DFT results

| Crystal | Space group | Theory | Cell volume [Å³] | Number of formula units Z | Volume per atom [Å³] |
|---|---|---|---|---|---|
| Mg3YTe4 | Cmmm | optPBE-vdW | 451.9 | 2 | 28.25 |